Computed values

Calculations on TlTi<sub>2</sub>F<sub>7</sub> (Cmmm, no. 65) with r2SCAN+U yield a mean atomic spin moment of titanium including its induced spin density of 1 Bohr magnetons.
Calculations on RbFePaO5 (C2/c) with r2SCAN+U yield a mean atomic spin moment of iron including its induced spin density of 4 Bohr magnetons.
With r2SCAN+U, we obtain for manganous sulfite (R-3, no. 148) a mean atomic spin moment of manganese including its induced spin density of 5 Bohr magnetons.
With r2SCAN+U, we obtain for Ni2P2O7 (C2/m) a mean atomic spin moment of nickel including its induced spin density of 2 Bohr magnetons.
Calculations on T′-lanthanum copper oxide (I4/mmm, no. 139) with r²SCAN (remark: The state that began with all its spins parallel has lost its moments, and lies 41 meV per spin above this order in r2SCAN, which is far less than parallel spins do in the model. So its spins don't follow the model, and none of these values can be relied on) yield a mean atomic spin moment of copper including its induced spin density of 0.59 Bohr magnetons.